Calculated properties

* HoP5 (P21/m), electrons: HSE06 Seebeck coefficient (1e+18 cm⁻³ doping, 600 K) -504 uV/K, Seebeck coefficient (1e+19 cm⁻³ doping, 600 K) -311 uV/K, Seebeck coefficient (1e+20 cm⁻³ doping, 600 K) -131 uV/K